Calculated properties

Mn10PbSi (C2/m) | HSE12s (remark: doubtful: it relaxed to a cell whose proportions differ from the given one's by over 8%) | unit cell volume (Z = 2): 458.3 Å³
magnesium plumbide (Fm-3m, #225) | GGA-PBEsol | volume of the unit cell (12 atoms): 319.6 Å³ | volume per atom: 26.63 Å³